When Cs2BaSn2S4 (space group C2/m, no. 12) is calculated with HSE06, the unit cell volume is 616.8 Å³ and the number of atoms in the cell is 18.
When TbIG (Tb3Fe5O12) is calculated with B3LYP, the unit cell volume (Z = 8) is 1955 Å³.
When NbPdS3 (space group P-31m, no. 162) is calculated with r2SCAN+rVV10, the unit cell volume (Z = 2) is 179.8 Å³ and the volume per atom is 17.98 Å³.
When Sn3Si2CGe4 (space group C2, no. 5) is calculated with PBEsol, the unit-cell volume (20 atoms) is 442.7 Å³ and the volume per atom is 22.14 Å³.
We ran r2SCAN on MnCu6Au12 (space group R-3, no. 148) and found that its cell volume (hexagonal axes) is 892.1 Å³, its number of formula units Z is 3 and its volume per atom is 15.65 Å³.
When MgS2O6 (space group R3, no. 146) is calculated with r2SCAN+D3(BJ), the unit-cell volume (hexagonal axes) is 369.0 Å³, the number of atoms in the cell is 27 and the volume per atom is 13.67 Å³.
When ZnSnN2 (space group R-3m) is calculated with PET-OMat-S (machine-learned potential), the unit cell volume (hexagonal axes, Z = 3) is 139.4 Å³.
When PtAs2 (space group C2/c, no. 15) is calculated with PBEsol, the unit cell volume (Z = 4) is 235.0 Å³.
We ran r2SCAN+U on Y3VO6 (space group Cmc21, no. 36) and found that its unit-cell volume (40 atoms) is 536.0 Å³.
When HgZn3S3Se (space group P3m1, no. 156) is calculated with PET-OMAD-S (machine-learned potential), the unit cell volume is 171.4 Å³ and the number of atoms in the cell is 8.
We ran PBEsol on W2Mo2GeSi7 (space group Pm, no. 6) and found that its unit cell volume is 162.6 Å³ and its number of formula units Z is 1.
We ran r2SCAN+rVV10 on TaS4 (space group C2/c) and found that its unit-cell volume (40 atoms) is 892.8 Å³.
When KF (space group Fm-3m, no. 225) is calculated with PBEsol, the volume of the unit cell is 149.2 Å³ and the number of formula units Z is 4.
We ran r2SCAN+rVV10 on Na2MgSnTe4 (space group I-4, no. 82) and found that its unit-cell volume is 576.2 Å³ and its number of formula units Z is 2.
When AuCu2Ag (space group P4/mmm, no. 123) is calculated with PET-OMat-S (machine-learned potential), the volume of the unit cell is 59.31 Å³ and the number of formula units Z is 1.
We ran r2SCAN on Ho6Mn23 (space group Fm-3m) and found that its unit cell volume (116 atoms) is 2037 Å³.
When MoF6 (space group P-31m) is calculated with vdW-DF2, the conventional cell volume is 102.0 Å³, the number of formula units Z is 1 and the volume per atom is 14.58 Å³.
We ran r2SCAN on MgInI3 (space group Pnma, no. 62) and found that its conventional cell volume is 741.6 Å³ and its number of atoms in the cell is 20.
When RbLiMgS2 (space group I-4m2, no. 119) is calculated with LAK, the unit cell volume (Z = 2) is 232.9 Å³.
We ran r2SCAN+rVV10 on LiPb4MnTa5S11 (space group P3m1, no. 156) and found that its volume of the unit cell is 446.6 Å³ and its number of atoms in the cell is 22.
We ran SevenNet-l3i5 (machine-learned potential) on La4ZnAg2Ga (space group R-3m, no. 166) and found that its volume of the conventional unit cell (hexagonal axes, 24 atoms) is 665.3 Å³.
When TiSnO4 (space group P212121, no. 19) is calculated with HSE06, the unit cell volume (Z = 4) is 279.2 Å³.
When PSe2F (space group Amm2, no. 38) is calculated with PBE, the conventional cell volume (16 atoms) is 451.3 Å³.
When NbRuIrCo (space group Pmmm, no. 47) is calculated with HSE03+SOC, the cell volume is 54.32 Å³, the number of atoms in the cell is 4 and the volume per atom is 13.58 Å³.
We ran PBEsol on Mn2Fe3Pt2Co (space group Pmm2, no. 25) and found that its conventional cell volume (8 atoms) is 102.3 Å³ and its volume per atom is 12.79 Å³.
When Mg2Zn3SeTe4 (space group R3m) is calculated with vdW-DF-cx, the unit cell volume (hexagonal axes) is 872.0 Å³ and the number of formula units Z is 3.
When YBiIn2O6 (space group R3) is calculated with r2SCAN+rVV10, the volume of the conventional unit cell (hexagonal axes) is 413.1 Å³, the number of formula units Z is 3 and the volume per atom is 13.77 Å³.
When MgAl2Ge2 (space group P-3m1, no. 164) is calculated with r2SCAN, the conventional cell volume is 98.30 Å³ and the number of atoms in the cell is 5.
When SrAl2Te4 (space group I422, no. 97) is calculated with LDA, the unit cell volume (Z = 2) is 431.9 Å³ and the volume per atom is 30.85 Å³.
We ran r2SCAN+D3(BJ) on HfZr3Se6Te2 (space group P3m1, no. 156) and found that its conventional cell volume is 321.3 Å³ and its number of atoms in the cell is 12.
When Pb5Te4Se (space group I4/mmm, no. 139) is calculated with r2SCAN+rVV10, the cell volume V (20 atoms) is 663.6 Å³.
We ran r2SCAN on BaPdAl9 (space group P63/mmc) and found that its volume of the conventional unit cell is 421.5 Å³ and its number of atoms in the cell is 22.